Computed values

| Formula | Space group | Theory | Result |
|---|---|---|---|
| Al2 Ga2 S1 Te5 | P1 | PET-OMAD-S (machine-learned potential) | unit cell volume 291.6 Å³; number of atoms in the cell 10; volume per atom 29.16 Å³ |
| Ba1 O1 Sn1 Te1 | Pnma | r²SCAN+rVV10 | unit cell volume (Z = 4) 445.8 Å³; volume per atom 27.86 Å³ |
| Al1 H4 Tl1 | C2/c | PBE | unit cell volume 287.3 Å³; number of formula units Z 4; volume per atom 11.97 Å³ |
| Se1 Te2 Zn3 | P-3m1 | MACE-MPA-0 (machine-learned potential) | unit cell volume 133.7 Å³; number of formula units Z 1 |